Computed values

Task: estimate the MACE-MPA-0 (machine-learned potential) result for Na2InSbIBr5 (space group #1).
Answer: transverse speed of sound in a polycrystal 1.132 km/s and elastic Debye temperature 114.3 K